DFT results

Task: estimate the r2SCAN+rVV10 result for the rubidium lanthanum sulfide Rb2La2S3 (R-3m).
Answer: interlayer slip barrier per unit area 0.11 meV/Å^2 and sliding energy barrier (higher value if there are two interlayer gaps) 0.11 meV/Å^2